First-principles data

Ta on Hf's site next to interstitial N in monoclinic HfO2 (space group P21/c) was studied in r²SCAN (remark: Ta_Hf–N_i can rearrange into a lower defect; N_i(-3) can rearrange into a lower defect; the host may rearrange around N_i(-3); N_i can rearrange into a lower defect), where its Eb for Ta_Hf^{0} + N_i^{3-} ⇌ (Ta_Hf–N_i)^{3-} (energy cost of separating the pair) equals 0.36 eV and its Eb for Ta_Hf^{-} + N_i^{3-} ⇌ (Ta_Hf–N_i)^{4-} (energy cost of separating the pair) equals -0.11 eV.
Fluorine on the oxygen site paired with magnesium on the silicon site in quartz (SiO2) (space group P3_221) was studied in r²SCAN, where its Eb for F_O^{+} + Mg_Si^{-} ⇌ (F_O–Mg_Si)^{0} (energy cost of separating the pair) equals 3.01 eV and its Eb for F_O^{+} + Mg_Si^{2-} ⇌ (F_O–Mg_Si)^{-} (energy cost of separating the pair) equals 4.08 eV.